DFT results

1. ordered Rb2Se0.8S0.2 in I4/m, #87: r2SCAN+rVV10 average net Bader charge per Rb atom 0.76 e, average net Bader charge per Se atom -1.52 e, average net Bader charge per S atom -1.54 e
2. Hf2Fe3Ge in P63/mmc: r2SCAN meta-GGA average net Bader charge per Hf atom 1.35 e, average net Bader charge per Fe atom -0.56 e, average net Bader charge per Ge atom -1.00 e
3. Al2CrS4 in Imma, #74: r2SCAN meta-GGA average net Bader charge per Al atom 2.34 e, average net Bader charge per Cr atom 1.26 e, average net Bader charge per S atom -1.49 e
4. Sr8CrRh3O16 in I-42m, #121: r2SCAN meta-GGA average net Bader charge per Sr atom 1.59 e, average net Bader charge per Cr atom 2.02 e, average net Bader charge per Rh atom 1.60 e, average net Bader charge per O atom -1.22 e
5. ZrSnSe3S in Pmn2_1, #31: r2SCAN+rVV10 average net Bader charge per Zr atom 2.12 e, average net Bader charge per Sn atom 1.40 e, average net Bader charge per Se atom -0.82 e, average net Bader charge per S atom -1.07 e
6. La2Pd2Au in P4/mbm, #127: r2SCAN meta-GGA average net Bader charge per La atom 1.50 e, average net Bader charge per Pd atom -1.01 e, average net Bader charge per Au atom -0.99 e
7. Cs2NaRhI6 in Fm-3m, #225: r2SCAN+rVV10 average net Bader charge per Cs atom 0.83 e, average net Bader charge per Na atom 0.87 e, average net Bader charge per Rh atom 0.39 e, average net Bader charge per I atom -0.49 e
8. Co2Nb2O7 in C2/m, #12: r2SCAN+U average net Bader charge per Co atom 1.46 e, average net Bader charge per Nb atom 2.79 e, average net Bader charge per O atom -1.21 e
9. Ba2Cr7O14 in R-3m: r2SCAN+U average net Bader charge per Ba atom 1.62 e, average net Bader charge per Cr atom 1.93 e, average net Bader charge per O atom -1.20 e
10. BaCaAgF7 in P2_1/c, #14: r2SCAN meta-GGA average net Bader charge per Ag atom 1.56 e, average net Bader charge per Ba atom 1.76 e, average net Bader charge per Ca atom 1.69 e, average net Bader charge per F atom -0.72 e
11. Rh2HfGa in Fm-3m: r2SCAN meta-GGA average net Bader charge per Rh atom -1.02 e, average net Bader charge per Hf atom 1.73 e, average net Bader charge per Ga atom 0.31 e
12. LiSnO(AsO4) in C2/c, #15: r2SCAN meta-GGA average net Bader charge per Li atom 0.91 e, average net Bader charge per Sn atom 2.68 e, average net Bader charge per As atom 2.87 e, average net Bader charge per O atom -1.29 e
13. Ca2YRhO6 in P2_1/c, #14: r2SCAN meta-GGA average net Bader charge per Ca atom 1.60 e, average net Bader charge per Y atom 2.18 e, average net Bader charge per Rh atom 1.85 e, average net Bader charge per O atom -1.21 e
14. Sc2TiZn6 in P6/mmm: r2SCAN meta-GGA average net Bader charge per Sc atom 1.49 e, average net Bader charge per Ti atom 1.23 e, average net Bader charge per Zn atom -0.70 e
15. NaTlCa2O4 in Imma, #74: r2SCAN meta-GGA average net Bader charge per Na atom 0.86 e, average net Bader charge per Tl atom 1.42 e, average net Bader charge per Ca atom 1.54 e, average net Bader charge per O atom -1.34 e
16. ScRuRhIn in Pmmm, #47: r2SCAN meta-GGA average net Bader charge per Sc atom 1.57 e, average net Bader charge per Ru atom -0.95 e, average net Bader charge per Rh atom -1.02 e, average net Bader charge per In atom 0.39 e
17. TiNi6Ge in P4/mmm: r2SCAN meta-GGA average net Bader charge per Ti atom 1.44 e, average net Bader charge per Ni atom -0.27 e, average net Bader charge per Ge atom 0.20 e
18. Tl3Nd2DyS6 in C2/m, #12: r2SCAN+rVV10 average net Bader charge per Tl atom 0.61 e, average net Bader charge per Nd atom 1.94 e, average net Bader charge per Dy atom 1.95 e, average net Bader charge per S atom -1.28 e
19. LiCa2CuN2 in P42/mnm: r2SCAN meta-GGA average net Bader charge per Li atom 0.85 e, average net Bader charge per Ca atom 1.43 e, average net Bader charge per Cu atom 0.05 e, average net Bader charge per N atom -1.88 e
20. Ni3C in R-3c: r2SCAN meta-GGA average net Bader charge per Ni atom 0.30 e, average net Bader charge per C atom -0.91 e
21. Sr2ZnIn3 in Pmm2, #25: r2SCAN meta-GGA average net Bader charge per Sr atom 1.35 e, average net Bader charge per Zn atom -0.50 e, average net Bader charge per In atom -0.74 e
22. Nb2CTeSe in P3m1, #156: r2SCAN+rVV10 average net Bader charge per Nb atom 1.56 e, average net Bader charge per C atom -1.89 e, average net Bader charge per Te atom -0.47 e, average net Bader charge per Se atom -0.77 e
23. Ca3Zn9Si2 in Immm, #71: r2SCAN meta-GGA average net Bader charge per Ca atom 1.35 e, average net Bader charge per Zn atom -0.29 e, average net Bader charge per Si atom -0.72 e
24. Mo4O11 in Cc, #9: r2SCAN+U average net Bader charge per Mo atom 2.78 e
25. Y2ScCu in Pnma, #62: r2SCAN meta-GGA average net Bader charge per Cu atom -2.72 e
26. Sc4SbP2 in Cmcm, #63: r2SCAN meta-GGA average net Bader charge per Sc atom 1.47 e, average net Bader charge per Sb atom -1.84 e, average net Bader charge per P atom -2.02 e
27. AlPu3S6 in Cmc2_1, #36: r2SCAN meta-GGA average net Bader charge per Al atom 2.34 e, average net Bader charge per Pu atom 1.86 e, average net Bader charge per S atom -1.32 e
28. CuAlGeS4 in I-4, #82: r2SCAN meta-GGA average net Bader charge per Cu atom 0.54 e, average net Bader charge per Al atom 2.33 e, average net Bader charge per Ge atom 1.40 e, average net Bader charge per S atom -1.07 e
29. Ca8MgCu2 in C2/m, #12: r2SCAN meta-GGA average net Bader charge per Ca atom 1.08 e, average net Bader charge per Mg atom -2.59 e, average net Bader charge per Cu atom -3.02 e
30. Ba3Ag4 in C2/m: r2SCAN meta-GGA average net Bader charge per Ba atom 1.17 e, average net Bader charge per Ag atom -0.88 e
31. NaC2O3N2H3 in P2_1/m, #11: r2SCAN meta-GGA average net Bader charge per Na atom 0.89 e, average net Bader charge per C atom 0.56 e, average net Bader charge per O atom -0.74 e, average net Bader charge per N atom -0.35 e, average net Bader charge per H atom 0.30 e
32. SrPd4As2 in Cmmm, #65: r2SCAN meta-GGA average net Bader charge per Sr atom 1.45 e, average net Bader charge per Pd atom -0.24 e, average net Bader charge per As atom -0.24 e